DFT results

Q: What does MPB, on r2SCAN with the gap of HSE06 give for AgHg2AlSe4 (space group I-42m)?
A: The minimum pitch between two waveguides at 1550 nm is 1303 nm.